Calculated properties

We ran r2SCAN+U on V(SeO₃)₂ in P2₁/c (600 K) and found that its lattice thermal conductivity κL is 2.2 W m-1 K-1, its isotope-pure lattice thermal conductivity (LTC) is 2.2 W m-1 K-1, its phonon thermal conductivity κph in grains of size 100 nm is 1.9 W m-1 K-1, its phononic thermal diffusivity is 0.87 mm²/s, its volumetric heat capacity at constant volume is 2.52 MJ/(m³ K) and its heat-capacity-weighted relative anharmonic linewidth (% of phonon frequency) is 5.3.